First-principles data

When LuRu4B4 (I4_1/acd, No. 142) is calculated with r2SCAN meta-GGA, the electrons per atom (filled shells, Lu 5d) is 2.0, the band centre from the Fermi level (filled shells, Lu 5d) is -3.14 eV, the electrons per atom (filled shells, Lu 4f) is 14, the band centre from the Fermi level (filled shells, Lu 4f) is -4.42 eV, the electrons per atom (filled shells, Ru 4d) is 7.2 and the band centre from the Fermi level (filled shells, Ru 4d) is -2.89 eV.